DFT results

With PBEsol, we obtain for orthorhombic ordered TiSe0.5S0.5 (Imma) a unit cell volume (16 atoms) of 266.1 Å³.
Calculations on monoclinic CrVP2S6 (C2) with r2SCAN+rVV10 yield a unit cell volume of 390.6 Å³ and a number of atoms in the cell of 20.
Calculations on tetragonal GeSb2Se4 (I-4m2) with MACE-MPA-0 (machine-learned potential) yield a unit cell volume of 371.1 Å³, a number of formula units Z of 2 and a volume per atom of 26.51 Å³.
Calculations on monoclinic Ag2HgSnTe2Se2 (C2) with r2SCAN+rVV10 yield a unit cell volume (Z = 2) of 486.4 Å³.
With MACE-MPA-0 (machine-learned potential), we obtain for HfSnS4 (P-4m2) a unit cell volume of 132.5 Å³ and a number of atoms in the cell of 6.
Calculations on trigonal SbGa4AlN6 (P3m1) with PET-OMAD-S (machine-learned potential) yield a unit cell volume of 145.6 Å³ and a number of formula units Z of 1.
With HSE06, we obtain for orthorhombic Y2Ir2Cu (Immm) a unit cell volume of 195.2 Å³ and a number of atoms in the cell of 10.
Calculations on Zn2HgSe3 (I212121) with HSE06 yield a unit cell volume (24 atoms) of 540.5 Å³ and a volume per atom of 22.52 Å³.
With PBE, we obtain for rhombohedral YInS2 (R-3m) a unit cell volume (hexagonal axes, Z = 3) of 311.9 Å³.
Calculations on Co2ZnSi (Cmmm) with r²SCAN yield a unit cell volume (Z = 2) of 86.48 Å³ and a volume per atom of 10.81 Å³.
Calculations on rhombohedral Rb3CaCe3Se8 (R-3m) with r2SCAN+rVV10 yield a unit cell volume (hexagonal axes, Z = 3) of 1497 Å³ and a volume per atom of 33.26 Å³.
Calculations on orthorhombic Mg4NiO5 (Ama2) with r2SCAN+U yield a unit cell volume (160 atoms) of 1506 Å³.
With r²SCAN, we obtain for orthorhombic ZnIn2SnN4 (Pmn2_1) a unit cell volume (16 atoms) of 232.5 Å³.
Calculations on monoclinic PbCd3Se4 (Cm) with PET-OMAD-S (machine-learned potential) yield a unit cell volume of 454.8 Å³ and a number of atoms in the cell of 16.
Calculations on hexagonal ScRh3B2 (P6/mmm) with r²SCAN yield a unit cell volume (6 atoms) of 75.30 Å³ and a volume per atom of 12.55 Å³.
With r²SCAN, we obtain for trigonal Re5Os3Pd4 (P3m1) a unit cell volume (12 atoms) of 174.2 Å³.
With r2SCAN+rVV10, we obtain for LiCaSb (F-43m) a unit cell volume (12 atoms) of 293.2 Å³.
Calculations on cubic CsHgCl3 with RPBE yield a unit cell volume of 159.3 Å³ and a number of formula units Z of 1.
With r²SCAN, we obtain for hexagonal TmCo4B (P6/mmm) a unit cell volume (Z = 2) of 144.2 Å³ and a volume per atom of 12.02 Å³.
Calculations on tetragonal BeCd3S4 (I-42m) with PET-OMat-S (machine-learned potential) yield a unit cell volume of 361.1 Å³ and a number of formula units Z of 2.
Calculations on tetragonal LiNbO3 (P4mm) with SCAN yield a unit cell volume (5 atoms) of 64.00 Å³.
With PBEsol, we obtain for trigonal AlSiS3 (P-31m) a unit cell volume of 190.0 Å³ and a number of atoms in the cell of 10.
With PET-OMAD-S (machine-learned potential), we obtain for monoclinic Sc4BiSbS2 (C2/c) a unit cell volume of 686.0 Å³ and a number of formula units Z of 4.
With MS-B86bl, we obtain for rhombohedral SrMnO3 (R-3c) (remark: not the ground state) a unit cell volume (hexagonal axes, Z = 6) of 338.9 Å³ and a volume per atom of 11.30 Å³.